Calculated properties

Compound; Symmetry; Theory; Result
Y2Cu2Sn; P4/mbm; DFT (r2SCAN); "bare plasma frequency ωpl 3.93 eV; RMS Fermi velocity 4.84 ×10⁵ m/s; bulk resistivity × electron mean free path 17.4 ×10⁻¹⁶ Ω m²; ħω_p,min 2.80 eV; ħω_p (max) 5.53 eV; ρλ along the most favorable axis 9.70 ×10⁻¹⁶ Ω m²"
orthorhombic WRuRhIr; Pmmm, No. 47; DFT (r2SCAN); "bare plasma frequency ωpl 5.76 eV; RMS Fermi velocity 6.77 ×10⁵ m/s; bulk resistivity × electron mean free path 10.7 ×10⁻¹⁶ Ω m²; ħω_p,min 5.51 eV; ħω_p (max) 6.14 eV; ρλ along the most favorable axis 9.55 ×10⁻¹⁶ Ω m²"
tetragonal Cu₃Ag; P4/mmm, No. 123; DFT (r2SCAN); "bare plasma frequency ωpl 8.61 eV; RMS Fermi velocity 11.5 ×10⁵ m/s; bulk resistivity × electron mean free path 7.80 ×10⁻¹⁶ Ω m²; ħω_p,min 8.44 eV; ħω_p (max) 8.69 eV; ρλ along the most favorable axis 7.53 ×10⁻¹⁶ Ω m²"
HfNb6Sn6; P6/mmm; DFT (r2SCAN); "bare plasma frequency ωpl 2.82 eV; RMS Fermi velocity 3.91 ×10⁵ m/s; bulk resistivity × electron mean free path 26.3 ×10⁻¹⁶ Ω m²; ħω_p,min 2.70 eV; ħω_p (max) 2.88 eV; ρλ along the most favorable axis 25.6 ×10⁻¹⁶ Ω m²"
PrO; Fm-3m; DFT (r2SCAN); "bare plasma frequency ωpl 7.54 eV; RMS Fermi velocity 9.65 ×10⁵ m/s; bulk resistivity × electron mean free path 8.55 ×10⁻¹⁶ Ω m²"
monoclinic Zr₂Pd₃Cu₂; C2/m, No. 12; DFT (r2SCAN); "bare plasma frequency ωpl 3.23 eV; RMS Fermi velocity 3.81 ×10⁵ m/s; bulk resistivity × electron mean free path 20.3 ×10⁻¹⁶ Ω m²; ħω_p,min 2.67 eV; ħω_p (max) 3.61 eV; ρλ along the most favorable axis 16.7 ×10⁻¹⁶ Ω m²"
tetragonal Mg₄In₄Ga; I4/mmm, No. 139; DFT (r2SCAN); "bare plasma frequency ωpl 7.40 eV; RMS Fermi velocity 11.5 ×10⁵ m/s; bulk resistivity × electron mean free path 10.9 ×10⁻¹⁶ Ω m²; ħω_p,min 7.21 eV; ħω_p (max) 7.49 eV; ρλ along the most favorable axis 10.8 ×10⁻¹⁶ Ω m²"
Sc2Ir3Si4; Cmce; DFT (r2SCAN); "bare plasma frequency ωpl 3.35 eV; RMS Fermi velocity 4.23 ×10⁵ m/s; bulk resistivity × electron mean free path 21.2 ×10⁻¹⁶ Ω m²; ħω_p,min 2.93 eV; ħω_p (max) 3.97 eV; ρλ along the most favorable axis 17.1 ×10⁻¹⁶ Ω m²"
MnRh2Ir8; C2/m; DFT (r2SCAN); "bare plasma frequency ωpl 4.83 eV; RMS Fermi velocity 3.69 ×10⁵ m/s; bulk resistivity × electron mean free path 8.53 ×10⁻¹⁶ Ω m²; ħω_p,min 4.36 eV; ħω_p (max) 5.26 eV; ρλ along the most favorable axis 7.23 ×10⁻¹⁶ Ω m²"
tetragonal Sr₂Pt₃CuGe₄; P4̄m2, No. 115; DFT (r2SCAN); "bare plasma frequency ωpl 4.64 eV; RMS Fermi velocity 6.27 ×10⁵ m/s; bulk resistivity × electron mean free path 15.0 ×10⁻¹⁶ Ω m²; ħω_p,min 3.19 eV; ħω_p (max) 5.22 eV; ρλ along the most favorable axis 11.7 ×10⁻¹⁶ Ω m²"
CaPb2PtO6; Cmmm; DFT (r2SCAN); "bare plasma frequency ωpl 1.05 eV; RMS Fermi velocity 2.04 ×10⁵ m/s; bulk resistivity × electron mean free path 104 ×10⁻¹⁶ Ω m²; ħω_p,min 0.57 eV; ħω_p (max) 1.49 eV; ρλ along the most favorable axis 50.4 ×10⁻¹⁶ Ω m²"
trigonal La₂AgAuGe₂; P3m1, No. 156; DFT (r2SCAN); "bare plasma frequency ωpl 0.97 eV; RMS Fermi velocity 2.70 ×10⁵ m/s; bulk resistivity × electron mean free path 188 ×10⁻¹⁶ Ω m²; ħω_p,min 0.56 eV; ħω_p (max) 1.12 eV; ρλ along the most favorable axis 144 ×10⁻¹⁶ Ω m²"
Ba2PdAl4Si3; P-4m2; DFT (r2SCAN); "bare plasma frequency ωpl 3.24 eV; RMS Fermi velocity 5.74 ×10⁵ m/s; bulk resistivity × electron mean free path 29.4 ×10⁻¹⁶ Ω m²; ħω_p,min 1.39 eV; ħω_p (max) 3.84 eV; ρλ along the most favorable axis 21.4 ×10⁻¹⁶ Ω m²"
orthorhombic Ag₂GeSbS₄; Pmn2₁, No. 31; DFT (r2SCAN); "bare plasma frequency ωpl 2.30 eV; RMS Fermi velocity 5.71 ×10⁵ m/s; bulk resistivity × electron mean free path 53.8 ×10⁻¹⁶ Ω m²; ħω_p,min 0.24 eV; ħω_p (max) 3.85 eV; ρλ along the most favorable axis 19.4 ×10⁻¹⁶ Ω m²"
orthorhombic YFe₂Ga₃; Cmcm, No. 63; DFT (r2SCAN); "bare plasma frequency ωpl 1.84 eV; RMS Fermi velocity 2.06 ×10⁵ m/s; bulk resistivity × electron mean free path 33.8 ×10⁻¹⁶ Ω m²; ħω_p,min 1.74 eV; ħω_p (max) 2.00 eV; ρλ along the most favorable axis 29.7 ×10⁻¹⁶ Ω m²"
orthorhombic ScTaRu₂; Pmma, No. 51; DFT (r2SCAN); "bare plasma frequency ωpl 3.92 eV; RMS Fermi velocity 6.51 ×10⁵ m/s; bulk resistivity × electron mean free path 21.6 ×10⁻¹⁶ Ω m²; ħω_p,min 3.38 eV; ħω_p (max) 4.31 eV; ρλ along the most favorable axis 18.2 ×10⁻¹⁶ Ω m²"
hexagonal Ba₄In₅; P6₃/mmc, No. 194; DFT (r2SCAN); "bare plasma frequency ωpl 1.34 eV; RMS Fermi velocity 2.61 ×10⁵ m/s; bulk resistivity × electron mean free path 77.6 ×10⁻¹⁶ Ω m²; ħω_p,min 1.34 eV; ħω_p (max) 1.36 eV; ρλ along the most favorable axis 75.9 ×10⁻¹⁶ Ω m²"
triclinic Ir₂Ga₁₃; P1̄, No. 2; DFT (r2SCAN); "bare plasma frequency ωpl 3.65 eV; RMS Fermi velocity 6.30 ×10⁵ m/s; bulk resistivity × electron mean free path 26.2 ×10⁻¹⁶ Ω m²; ħω_p,min 2.41 eV; ħω_p (max) 4.80 eV; ρλ along the most favorable axis 16.8 ×10⁻¹⁶ Ω m²"
LaRhPt; P-6m2; DFT (r2SCAN); "bare plasma frequency ωpl 1.65 eV; RMS Fermi velocity 3.89 ×10⁵ m/s; bulk resistivity × electron mean free path 81.6 ×10⁻¹⁶ Ω m²; ħω_p,min 1.55 eV; ħω_p (max) 1.82 eV; ρλ along the most favorable axis 71.4 ×10⁻¹⁶ Ω m²"
Sc3Ta3Ru10B4; Amm2; DFT (r2SCAN); "bare plasma frequency ωpl 3.25 eV; RMS Fermi velocity 2.95 ×10⁵ m/s; bulk resistivity × electron mean free path 15.1 ×10⁻¹⁶ Ω m²; ħω_p,min 2.52 eV; ħω_p (max) 4.32 eV; ρλ along the most favorable axis 8.76 ×10⁻¹⁶ Ω m²"
TbTiGe; P4/nmm; DFT (r2SCAN); "bare plasma frequency ωpl 2.81 eV; RMS Fermi velocity 4.14 ×10⁵ m/s; bulk resistivity × electron mean free path 26.7 ×10⁻¹⁶ Ω m²; ħω_p,min 1.79 eV; ħω_p (max) 3.19 eV; ρλ along the most favorable axis 20.9 ×10⁻¹⁶ Ω m²"
tetragonal ZrTiCu₂Sn₄; P4mm, No. 99; DFT (r2SCAN); "bare plasma frequency ωpl 3.85 eV; RMS Fermi velocity 4.36 ×10⁵ m/s; bulk resistivity × electron mean free path 15.5 ×10⁻¹⁶ Ω m²; ħω_p,min 3.14 eV; ħω_p (max) 4.16 eV; ρλ along the most favorable axis 13.8 ×10⁻¹⁶ Ω m²"
orthorhombic Ba₄Zn₃Ga; Pmm2, No. 25; DFT (r2SCAN); "bare plasma frequency ωpl 2.39 eV; RMS Fermi velocity 3.35 ×10⁵ m/s; bulk resistivity × electron mean free path 30.7 ×10⁻¹⁶ Ω m²; ħω_p,min 1.15 eV; ħω_p (max) 3.41 eV; ρλ along the most favorable axis 16.0 ×10⁻¹⁶ Ω m²"
hexagonal Sr₂Pd₃In; P6₃/mmc, No. 194; DFT (r2SCAN); "bare plasma frequency ωpl 3.93 eV; RMS Fermi velocity 5.10 ×10⁵ m/s; bulk resistivity × electron mean free path 17.8 ×10⁻¹⁶ Ω m²; ħω_p,min 3.35 eV; ħω_p (max) 4.89 eV; ρλ along the most favorable axis 13.1 ×10⁻¹⁶ Ω m²"